Sr₂Mg₆RhIr [Fm-3m] by r²SCAN => average QTAIM charge of Sr 1.29 e, average QTAIM charge of Mg 1.22 e, average QTAIM charge of Rh -4.86 e, average QTAIM charge of Ir -5.01 e